Simulation summary

amorphous Sn40Ga33Zn27 oxide | r2SCAN+rVV10 (remark: a learned potential made the glass) | material density: 5.872 g/cm^3 | Young's modulus E: 115.352 GPa | avg. CN of cations: 5.000 | bond length (mean): 1.995 angstrom | formation energy: -1.786 eV per atom
Nb2La3Ge2 [Pbcm, no. 57] | r2SCAN | D_calc: 6.87 g/cm^3 | energy relative to competing phases: 385 meV per atom | cohesive energy: 4.90 eV per atom | density of states at the Fermi level: 0.74 per eV per atom
crednerite MnCuO2 | r2SCAN+U | D_calc: 5.39 g/cm^3 | energy relative to competing phases: -28 meV per atom [experiment: density 5.46 g/cm³ (crednerite, calculated from X-ray cell)]
SnNa2I4 [Cmmm, no. 65] | PBEsol | D_calc: 4.287 g/cm^3 | mean NN distance: 3.174 angstrom | unit-cell edge length a: 9.041 angstrom | unit cell dimension b: 12.81 angstrom | unit cell dimension c: 4.495 angstrom | average distance from the I site to its first coordination shell: 3.185 angstrom